First-principles data

crystal & space group & functional & remark & bulk over shear modulus & longitudinal sound speed [km/s] & transverse sound speed [km/s] & mean sound speed [km/s] & Debye temperature [K] & minimum lattice thermal conductivity [W/(m K)] \\
\hline
CuZrGeSb & P4/nmm & r²SCAN & metallic, and in good metals electrons carry most of the heat & 1.98 & 4.80 & 2.64 & 2.94 & 329 & 0.79 \\
ZnSr$_{2}$SbP & P2$_{1}$/m & r2SCAN+rVV10 & - & 1.79 & 3.91 & 2.22 & 2.46 & 237 & 0.48 \\
NiWO$_{9}$P$_{2}$ & Pnma & r2SCAN+U & - & 1.27 & 4.43 & 2.75 & 3.03 & 381 & 0.99 \\
Ga$_{2}$Au$_{2}$ZrSc & P$\bar{6}$m2 & r²SCAN & metallic, and in good metals electrons carry most of the heat & 2.15 & 4.41 & 2.36 & 2.64 & 297 & 0.73 \\